Calculated properties

PBEsol gives HfTiZr2O8 (C222) a conventional cell volume of 321.4 Å³ and a number of formula units Z of 2.